Computed values

| formula | symmetry | method | saturation magnetization [T] | electron spin polarisation at ε_F [%] |
|---|---|---|---|---|
| Co2Ni4Cu | R-3m | r2SCAN | 1.01 | -69 |